Computed values

When ZrTi7Au2Ag2 (I4mm) (+2.25% biaxial strain in the (001) plane) is calculated with PBEsol+DMFT, the Sommerfeld coefficient γ is 13.43 mJ/(mol K²).

We ran PBEsol+DMFT on hexagonal intermetallic TiPdAl (P6₃/mmc) and found that its Sommerfeld coefficient γ is 6.303 mJ/(mol K²).

When rhombohedral intermetallic La₂Ru₃Ni (R3̄m) is calculated with PBEsol+DMFT, the Sommerfeld coefficient γ is 10.644 mJ/(mol K²).

We ran PBEsol+DMFT on B1 VC and found that its Sommerfeld coefficient γ is 3.006 mJ/(mol K²). Experiment gives it a Sommerfeld coefficient of 3.14 mJ/(mol K²) (nearly stoichiometric, composition closest to 1:1).

We ran PBEsol+DMFT on orthorhombic intermetallic TaW₃Ni₂ (Fmm2) and found that its Sommerfeld coefficient γ is 14.028 mJ/(mol K²).

When PrMo2Si2C (P4/mmm) is calculated with PBEsol+DMFT, the Sommerfeld coefficient γ is 7.908 mJ/(mol K²).

When rhombohedral intermetallic CoPt₂Al₄ (R3̄m) is calculated with PBEsol+DMFT, the Sommerfeld coefficient γ is 2.828 mJ/(mol K²).

When orthorhombic intermetallic MoAl (Cmcm) is calculated with PBEsol+DMFT, the Sommerfeld coefficient γ is 3.864 mJ/(mol K²).

We ran PBEsol+DMFT on orthorhombic Cu₃AgO₄ (copper silver oxide) (Fmmm) and found that its Sommerfeld coefficient γ is 84.40 mJ/(mol K²).

When hexagonal Ti₃GeN₂ (P6₃/mmc) is calculated with PBEsol+DMFT, the Sommerfeld coefficient γ is 7.830 mJ/(mol K²).

We ran PBEsol+DMFT on TaV2N3 (P4/mmm) (on the lattice of TaNb2N3) and found that its Sommerfeld coefficient γ is 24.426 mJ/(mol K²).

We ran PBEsol+DMFT on ScVSb (Pnma) and found that its Sommerfeld coefficient γ is 6.438 mJ/(mol K²).

We ran PBEsol+DMFT on orthorhombic intermetallic Co₁₀NiPtAl₄ (Imm2) and found that its Sommerfeld coefficient γ is 118.54 mJ/(mol K²).

We ran PBEsol+DMFT on tetragonal Pb₂TiTaO₆ (lead titanium tantalum oxide) (P4/mmm) and found that its Sommerfeld coefficient γ is 9.48 mJ/(mol K²).

When trigonal NbPt₄SSe₉ (P3m1) is calculated with PBEsol+DMFT, the Sommerfeld coefficient γ is 11.84 mJ/(mol K²).

We ran PBEsol+DMFT on tetragonal intermetallic Ta₃Nb₂Rh (P4/mmm) and found that its Sommerfeld coefficient γ is 13.758 mJ/(mol K²).

When monoclinic TiSn₂VSe₃S₅ (Pm) is calculated with PBEsol+DMFT, the Sommerfeld coefficient γ is 46.52 mJ/(mol K²).

When hexagonal intermetallic Ir₄Co₅Ni (P6̄m2) is calculated with PBEsol+DMFT, the Sommerfeld coefficient γ is 122.2 mJ/(mol K²).

We ran PBEsol+DMFT on W3VSe8 (P-6m2) (+1.6% biaxial strain in the (10-10) plane) and found that its Sommerfeld coefficient γ is 15.47 mJ/(mol K²).

When orthorhombic intermetallic PtRh₂Ga (Cmmm) is calculated with PBEsol+DMFT, the Sommerfeld coefficient γ is 8.004 mJ/(mol K²).

When tetragonal NbTiGe (niobium titanium germanide) (I4/mmm) is calculated with PBEsol+DMFT, the Sommerfeld coefficient γ is 5.277 mJ/(mol K²).

When tetragonal WCr₂PtC (tungsten chromium platinum carbide) (P4/mmm) ((001) biaxial strain, ε = +1%) is calculated with PBEsol+DMFT, the Sommerfeld coefficient γ is 24.320 mJ/(mol K²).

We ran PBEsol+DMFT on orthorhombic Sr₂CuO₃ (strontium copper oxide) (Immm) ((100) biaxial strain, ε = +3%) and found that its Sommerfeld coefficient γ is 2.682 mJ/(mol K²).

We ran PBEsol+DMFT on tetragonal Lu₂RuAgC (lutetium ruthenium silver carbide) (P4/mmm) and found that its Sommerfeld coefficient γ is 5.795 mJ/(mol K²).

We ran PBEsol+DMFT on Hf3Pd2Al3 (P-62m) and found that its Sommerfeld coefficient γ is 11.784 mJ/(mol K²).

When FeCo3B2 (Fmm2) is calculated with PBEsol+DMFT, the Sommerfeld coefficient γ is 88.08 mJ/(mol K²).

We ran PBEsol+DMFT on tetragonal intermetallic TiIr₂Cu (I4/mmm) and found that its Sommerfeld coefficient γ is 7.476 mJ/(mol K²).

We ran PBEsol+DMFT on orthorhombic SmPdGe (samarium palladium germanide) (Cmcm) (lattice fixed to that of SmAuGe) and found that its Sommerfeld coefficient γ is 7.545 mJ/(mol K²).

When tetragonal ZrCoBC (P4/nmm) is calculated with PBEsol+DMFT, the Sommerfeld coefficient γ is 2.756 mJ/(mol K²).

When the (001) surface of Pt5Ni7 (C2/m) (11.0 Å film) is calculated with PBEsol+DMFT, the Sommerfeld coefficient γ is 153.8 mJ/(mol K²).

We ran PBEsol+DMFT on monoclinic WTiMo₂O₈ (tungsten titanium molybdenum oxide) (Cm) and found that its Sommerfeld coefficient γ is 27.55 mJ/(mol K²).

We ran PBEsol+DMFT on tetragonal Sc₂TiZnN (scandium titanium zinc nitride) (P4/mmm) (-4.5% strain applied along the [001] axis) and found that its Sommerfeld coefficient γ is 9.055 mJ/(mol K²).